Simulation summary

At the r2SCAN+rVV10 with HSE06 band edges level, N vacancy in CuC3NH4I (P-1) shows a 0–0 transition energy for hole capture starting from charge state -1 of 1.27 eV, a dFC (hole capture, initial charge state -1) of 0.22 eV and a luminescence peak if a centre of charge -1 captures a hole radiatively of 1.05 eV.